DFT results

formula, space group, case, theory, remark, result, lab value
Sr6Ga5N, "R-3c, rhombohedral", "(0001) surface, terminated by 3 Ga over 3 Sr", DFT-r2SCAN, -, work function φ 4.82 eV, -
NaAgC5O5·2H2O, "Pbcm, orthorhombic", -, r2SCAN+rVV10, -, energy above the hull (EAH) 208 meV per atom; cohesive energy E_c 4.90 eV per atom; crystal density 2.72 g/cm^3, -
ureyite (NaCrSi2O6), -, evaluated at temperature T = 600 K, r2SCAN+U, -, κ_L 4.7 W/m-K; isotopically pure lattice thermal conductivity 4.7 W/m-K; phonon thermal conductivity for a grain size of 100 nm 3.9 W/m-K; thermal diffusivity of the lattice 1.4 mm²/s; constant-volume heat capacity 3.43 MJ/(m³ K); heat-capacity-weighted anharmonic linewidth-to-frequency ratio in percent 2.8, -
Si2N2O, "Cc, monoclinic", -, DFT-PBEsol, -, E_form -1.67 eV per atom, "Si2N2O (sinoite, Cmc21): formation enthalpy -887.5 kJ/mol (298.15 K)"
wurtzite AlN, P63mc, Ca on Al's site next to Zn on Al's site, DFT-r2SCAN, -, "lowest calculated energy vs. the NN pair (charge -2, separation 4.37 Å) -0.20 eV", -
Rh2AuBi2, "P4/mbm, tetragonal", -, DFT-r2SCAN, -, "ħω_p (intraband, unscreened) 3.19 eV; smallest principal value of unscreened ħω_p 2.47 eV; lowest bulk plasmon energy 10.78 eV; solar absorptivity of the opaque material 40 %; visible transmittance T_vis at a film thickness of 10 nm 23 %; spectral width of the hyperbolic regime 0.00 eV", -
Au4GaBi5, "C2/m, monoclinic", -, r2SCAN+rVV10, -, plasma frequency ω_p 4.74 eV; rms band velocity at the Fermi level 7.17 ×10⁵ m/s; figure of merit ρ_0λ 17.1 ×10⁻¹⁶ Ω m²; plasma frequency along the direction where it is lowest 4.13 eV; highest plasma frequency ω_p in any direction 5.18 eV; resistivity–mean free path product along the best axis 15.1 ×10⁻¹⁶ Ω m², -
Ni2Si, P4/nmm, -, DFT-r2SCAN, -, E_form -0.47 eV per atom, "Ni2Si (orthorhombic, Pnma): formation enthalpy -34.1 kcal/mol (298 K)"
Mg2CdO3, P-3m1, "interstitial Mg, in the growth that favours it most", r2SCAN with HSE06 band edges, further charges may be stable, formation energy at the VBM for charge state +2 1.42 eV; formation energy at the VBM for charge state +1 4.22 eV; formation energy at the VBM for charge state 0 7.43 eV, -
LaFeAl4, "Pmma, orthorhombic", -, DFT-r2SCAN, -, electronic DOS in a window of about ±0.4 eV centered on the Fermi energy 0.561 states/eV per atom, -
In4GaP4As, "Imm2, orthorhombic", -, DFT-r2SCAN, -, lowest Γ-point phonon frequency excluding acoustic modes (imaginary reported as negative) 49.38 cm⁻¹, -
film of cubic molybdenum(110) on rhombohedral lanthanum aluminate (10-14), -, -, r2SCAN+rVV10 with HSE06 band edges, this method failed a lab check: a barrier's change between two metals on one substrate, n-type Schottky barrier height 1.23 eV; p-type Schottky barrier height 4.01 eV, -
YIrGa2, "Cmcm, orthorhombic", -, DFT-r2SCAN, -, Y-site V_zz -8.12 ×10²¹ V/m²; yttrium electric field gradient (EFG) asymmetry parameter 0.74; Ga-site V_zz 6.21 ×10²¹ V/m²; gallium electric field gradient (EFG) asymmetry parameter 0.09; magnitude of the Ga quadrupole coupling constant 25.7 MHz; maximum gallium nuclear quadrupole resonance (NQR) frequency 12.9 MHz, -
Ba6PtAu2Zn, "R3, rhombohedral", -, DFT-r2SCAN, -, (ρλ)_max (worst transport axis) 55.1 ×10⁻¹⁶ Ω m², -
Na2TlPO4, "I-42m, tetragonal", -, DFT-r2SCAN, doubtful, hole effective mass (harmonic mean over directions) 0.883 m₀, -
wurtzite AlAs, "P6_3mc, hexagonal", "N_As defect, under the most favorable growth conditions for the defect", r2SCAN with HSE06 band edges, -, formation energy at the VBM for charge state 0 2.10 eV; formation energy at the VBM for charge state -1 4.44 eV; formation energy at the VBM for charge state -2 6.98 eV, -
AgBGeS4, "I-4, tetragonal", -, DFT-PBEsol, -, E_form -0.34 eV per atom, -
Y3RuAl3Sn2, "P-62m, hexagonal", -, DFT-r2SCAN, -, E_form -0.75 eV per atom, -
C2H9Ag2N2S3Sb, Pc, -, r2SCAN+rVV10, -, 2p-projected electron count per C site in the occupied bands 2.9; centroid of the occupied C 2p PDOS (E_VBM = 0) -6.70 eV; 2p-projected electron count per N site in the occupied bands 4.0; centroid of the occupied N 2p PDOS (E_VBM = 0) -7.13 eV; 1s-projected electron count per H site in the occupied bands 0.6; centroid of the occupied H 1s PDOS (E_VBM = 0) -7.22 eV, -
Sn5S6, C2/m, "(010) surface, 11.2 Å film", DFT-r2SCAN, -, surface EA 4.35 eV, -
MgInGa, "F-43m, cubic", -, DFT-r2SCAN, -, shear modulus G 27.1 GPa; tensile modulus 69.2 GPa; Poisson's ratio σ 0.28; crystal density 5.12 g/cm^3; bulk modulus −V(∂P/∂V) 51.2 GPa; A^U 0.04, -
Pt6Cu2Al, P42/mnm, -, DFT-r2SCAN, -, ε_2^inter(0.5 eV) 156; ε_2^inter(0.75 eV) 93; ε_2^inter(1 eV) 62; ε_2^inter(1.25 eV) 49; ε_2^inter(1.5 eV) 36; ε_2^inter(2 eV) 22, -
Ra2CeNbO6, "C2/m, monoclinic", -, DFT-HSE06, -, magnitude of the largest Ce magnetic moment within atomic spheres 0.93 μ_B, -
KV2S2O, P4/mmm, +1.6% biaxial strain in the (001) plane, DFT (LDA), -, net spin moment 0.00 μ_B/atom, -